First-principles data

formula, space group, system, method, remark, direction-averaged lattice thermal conductivity at 300 K from the phonon BTE with a machine-learning interatomic potential [W/(m K)], highest principal lattice thermal conductivity at 300 K from the Peierls–Boltzmann equation with a machine-learned force field [W/(m K)], "lattice thermal conductivity along the least conductive direction at 300 K (BTE, machine-learned potential) [W/(m K)]", ratio of largest to smallest principal lattice thermal conductivity at 300 K from the phonon Boltzmann equation with a machine-learnt potential, "κL,avg (300 K, isotopically pure, BTE, MLIP) [W/(m K)]", "a-axis lattice thermal conductivity at 300 K (BTE, machine-learned potential) [W/(m K)]", experimental value
Gd2O3, "Ia-3, #206", temperature: 300, "Boltzmann equation in PET-OMat, on a structure that the potential relaxed and DFT didn't", without scattering by spins, 8.48, 8.48, 8.48, 1.00, 8.53, 8.48, thermal conductivity = 10 W/(m K)